First-principles data

With DFT (r2SCAN), we obtain for Y2ScN3 (Immm, #71) an elastic constant C44 of 139 GPa, an elastic constant C55 of 126 GPa and an elastic constant C66 of 141 GPa.
With hybrid DFT (HSE06), we obtain for Tl3GdI6 (C2) a computed direct band gap of 3.49 eV and a computed band gap including spin-orbit coupling of 2.98 eV.
Calculations on InGa3Sn (P-1, #2) with hybrid DFT (HSE06) yield a computed band gap E_g of 0.00 eV.
With DFT (r2SCAN), we obtain for VIrGe (F-43m) an average V vibrational frequency ω_av of 261 cm⁻¹, an average Ir vibrational frequency ω_av of 145 cm⁻¹ and an average Ge vibrational frequency ω_av of 200 cm⁻¹.